First-principles data

1. Ca2Cu3AgSb4 [No. 115], Sb-121 Mossbauer data: DFT-r2SCAN mean isomer shift against InSb 0.17 mm/s
2. ScSb3S6 [P21/m], 121Sb Mössbauer spectrum: r²SCAN+rVV10 mean isomer shift against InSb -5.50 mm/s
3. BaRhCuSb2 [No. 129], Sb-121 Mossbauer data: DFT-r2SCAN mean isomer shift against InSb 0.33 mm/s